Computed values

* BaLaAuTe3 (Cmcm): r2SCAN+rVV10 B/G ratio 2.49, longitudinal wave velocity 2.91 km s⁻¹, transverse speed of sound 1.49 km s⁻¹, Debye sound velocity v_D 1.67 km s⁻¹, T_D 154 K, theoretical minimum κ_L 0.32 W/mK
* Hf4GaSi (P4/mcc): r²SCAN (remark: metallic, and in good metals electrons carry most of the heat) B/G ratio 1.48, longitudinal wave velocity 4.69 km s⁻¹, transverse speed of sound 2.80 km s⁻¹, Debye sound velocity v_D 3.10 km s⁻¹, T_D 345 K, theoretical minimum κ_L 0.80 W/mK
* orthorhombic lanthanum indium oxide: r²SCAN B/G ratio 2.53, longitudinal wave velocity 5.84 km s⁻¹, transverse speed of sound 2.97 km s⁻¹, Debye sound velocity v_D 3.33 km s⁻¹, T_D 411 K, theoretical minimum κ_L 1.1 W/mK
* Nb11Ru (Immm): r²SCAN (remark: metallic, and in good metals electrons carry most of the heat) B/G ratio 5.11, longitudinal wave velocity 5.15 km s⁻¹, transverse speed of sound 2.03 km s⁻¹, Debye sound velocity v_D 2.30 km s⁻¹, T_D 264 K, theoretical minimum κ_L 0.76 W/mK